First-principles data

According to DFT-r2SCAN, Mg3Bi (P63/mmc) has a unit-cell volume (Z = 2) of 192.7 Å³.
At the DFT-r2SCAN level, RbZn2ScS4 (P-3m1, no. 164) shows a cell volume V of 176.2 Å³, a number of atoms in the cell of 8 and a volume per atom of 22.03 Å³.
According to MACE-MPA-0 (machine-learned potential), HfFeRhIn (F-43m, no. 216) has a unit cell volume (Z = 4) of 260.9 Å³.
At the DFT-PBEsol level, MoP (P-6m2, no. 187) shows a unit cell volume of 28.30 Å³, a number of atoms in the cell of 2 and a volume per atom of 14.15 Å³.
According to HSE12s, ZnY2ScN (P4/mmm, no. 123) has a unit cell volume (Z = 1) of 100.8 Å³ and a volume per atom of 20.17 Å³.
At the DFT-r2SCAN level, YAlO2S (P4mm, no. 99) shows a conventional cell volume (Z = 1) of 72.85 Å³.
At the PBE+D3(BJ) level, NbMoSe2Te2 (P-6m2) shows a cell volume (Z = 1) of 133.8 Å³ and a volume per atom of 22.31 Å³.
According to PBE+U, Mn4Nb2O9 (P-3c1, no. 165) has a unit cell volume of 364.5 Å³ and a number of formula units Z of 2.
According to DFT (LDA), SiGeO4 (Pnc2, no. 30) has a volume of the conventional unit cell of 100.1 Å³ and a number of atoms in the cell of 12.
According to MACE-MPA-0 (machine-learned potential), La4PdSeO2 (P2/m) has a unit cell volume of 177.1 Å³, a number of atoms in the cell of 8 and a volume per atom of 22.14 Å³.
At the DFT-PBEsol level, V4MoIr5 (P4/mmm) shows a unit-cell volume (10 atoms) of 136.6 Å³.
At the DFT-PBEsol level, Ac2Lu2Te5S (Cm, no. 8) shows a volume of the conventional unit cell of 628.4 Å³ and a number of atoms in the cell of 20.